Simulation summary

HSE06 hybrid DFT predicts that Ti₃Nb₂V₂ (#12) has a calculated band gap of 0.00 eV. r2SCAN+rVV10 predicts that NH₄NiWSe₄ (#1) has a mean Bader basin volume (N) of 15.5 Å³, a mean Bader basin volume (H) of 3.3 Å³, a mean Bader basin volume (Ni) of 13.6 Å³, a mean Bader basin volume (W) of 16.6 Å³ and a mean Bader basin volume (Se) of 32.3 Å³. DFT (PBEsol) predicts that SrYAl₂Ga₂ (#44) has an energy of formation of -0.45 eV per atom. r2SCAN meta-GGA gives Pd₃PtIn₂ (#65) (remark: metallic, and in good metals electrons carry most of the heat) a bulk over shear modulus of 3.49, a longitudinal sound speed of 4.16 km/s, a transverse sound speed of 1.89 km/s, a mean sound speed of 2.13 km/s, a Debye temperature of 249 K and a minimum lattice thermal conductivity of 0.68 W/(m K). r2SCAN meta-GGA predicts that YbNiGe₂ (#71) has a nearest neighbours (Ni–Ge) of 2.35 Å, a nearest neighbours (Yb–Ge) of 2.89 Å and a nearest neighbours (Yb–Ni) of 3.11 Å. r2SCAN + spin-orbit coupling predicts that hole-type charge carriers in silicon(IV) oxide (#9) has a highest power factor over relaxation time (300 K) of 20 ×10¹⁰ W/(m K² s), a highest power factor over relaxation time (600 K) of 31 ×10¹⁰ W/(m K² s) and a highest power factor over relaxation time (900 K) of 33 ×10¹⁰ W/(m K² s). DFT (PBEsol) gives Pt₂NiGa (#139) a volume of 13.5 Å³ per atom. r2SCAN meta-GGA gives the (120) surface plane of Zr₂Ni₃ (#43) (without spin polarization) a surface energy of 2.17 J/m². r2SCAN meta-GGA gives neutral V_Ti in Ag₂Cr₂TiSe₆ (#162) (titanium chemical potential at its upper limit) a unrelaxed formation energy of 5.55 eV and a change of net moment of 2.1 μB. r2SCAN+rVV10 shifted to the HSE06 gap predicts that Tl₂HI₂ (#12) has a refractive index at 589 nm (at 9° from c) of 2.52, a refractive index at 589 nm (along b) of 2.65 and a refractive index at 589 nm (nearly perpendicular to the bc plane) of 2.70. HSE06 hybrid DFT predicts that Ba₂(SO₄)₂·H₂O (#4) has a calculated band gap of 7.74 eV. r2SCAN+rVV10 shifted to the HSE06 gap predicts that SnH₂F₄ (#9) has a refractive index at long wavelengths of 1.58, an electronic permittivity of 2.50, a refractive index at 589 nm of 1.61, a birefringence at long wavelengths of 0.066, a birefringence at 589 nm of 0.072 and a Abbe number of 33. HSE06 hybrid DFT predicts that Ca₃BiP (#221) has an energy of formation of -1.08 eV per atom. r2SCAN meta-GGA predicts that Pd₈GeBi₂ (#12) has a mean Bader charge (Pd) of -0.21 e, a mean Bader charge (Ge) of 0.55 e and a mean Bader charge (Bi) of 0.57 e. r2SCAN meta-GGA gives Lu₂ReB₆ (#55) a volume of 10.3 Å³ per atom. r2SCAN meta-GGA predicts that VB₄ (#58) has a ratio of the second-greatest to the greatest of the three principal plasma energies of 0.75, a share of sunlight that a flat surface absorbs of 48 %, a transmittance of daylight through a film 10 nm thick of 24 %, a plasmonic quality −ε1/ε2 at 350 nm of 0.00, a reflectance at 350 nm of 41 % and a contrast of the reflectance between polarisations at 350 nm of 19 points. r2SCAN meta-GGA predicts that bismuth orthoniobate (#15) (biaxial ε_∥ = +2%, (001) plane) has a lowest optical phonon at the zone centre (negative if imaginary) of 52.90 cm⁻¹. r2SCAN+rVV10 shifted to the HSE06 gap predicts that C₁₅H₁₁Cl₂NOS (#2) has a refractive index at 589 nm (at 29° from b) of 1.78, a refractive index at 589 nm (at 19° from c) of 1.89 and a refractive index at 589 nm (at 56° from a) of 2.00. optB88-vdW gives A15 V3Pd (Pm-3n) a density of states within about 0.4 eV of the Fermi level of 1.385 states/eV per atom. DFT (PBEsol) gives 4H-ZnS (P63mc) (+2% uniaxial strain along [0001], other dimensions held) a mean distance to the nearest neighbour of 2.333 Å, a shortest distance from Zn to its first shell of neighbours of 2.332 Å and a longest distance from Zn to its first shell of neighbours of 2.350 Å. r2SCAN meta-GGA gives LaNiSi₃ (#65) a density of 5.24 g/cm³. r2SCAN + spin-orbit coupling gives BaMgMnS₃ (#63) a magnetic anisotropy constant of 0.051 MJ/m³ and a magnetic anisotropy energy of 0.044 meV per magnetic atom. r2SCAN meta-GGA predicts that PaCo2Ir (P4/mmm) has a resistivity times mean free path along worst axis of 12.4 ×10⁻¹⁶ Ω m² and a spin polarisation of current of -26 %. r2SCAN meta-GGA gives Ba₂ZnS₂F₂ (#115) (at a temperature of 300 K) a lattice thermal conductivity within one 100 nm grain (a) of 3.0 W/(m K), a lattice thermal conductivity within one 100 nm grain (b) of 3.0 W/(m K) and a lattice thermal conductivity within one 100 nm grain (c) of 1.5 W/(m K). r2SCAN + spin-orbit coupling predicts that electrons in MgSnSb2 (I-42d) (remark: The undoped crystal's own electrons and holes change the coefficient by 10 μV/K or more up to 10¹⁸ per cm³ at 900 K, and the second set's often at heavier doping and lower temperature too. Those values hang on the gap, and on giving electrons and holes the same relaxation time. r2SCAN usually makes a gap too narrow. HSE06 gives these bands a gap of 0.85 eV) has a highest power factor over relaxation time (with a coefficient of at least 100 microvolt per K, 300 K) of 11 ×10¹⁰ W/(m K² s). r2SCAN meta-GGA predicts that the (010) surface plane of monoclinic lanthanum monosilicate (top layer O, then La, from the bulk band edges) has a surface electron affinity of 1.06 eV. r2SCAN meta-GGA gives Cu₂Au₇ (#162) a bulk modulus of 153 GPa. r2SCAN meta-GGA predicts that the (10-11) surface plane of PrVGe₃ (#194) (top layer half a plane of Ge, then V) has a work function of 4.66 eV. DFT-LDA gives Pd₃Al (#65) an energy of formation of -0.60 eV per atom. DFT (PBEsol) predicts that Y₂InSbO₇ (#40) has a static permittivity of 18.5. r2SCAN meta-GGA predicts that Mg4Cu2Zn3 (C2/m) has a states at the Fermi level of 0.26 per eV per atom. r2SCAN+rVV10 gives Ba₃InAs₃ (#64) a hole mass (along c) of 0.39 m_e, a hole mass (along b) of 1.3 m_e and a hole mass (along a) of 4.4 m_e.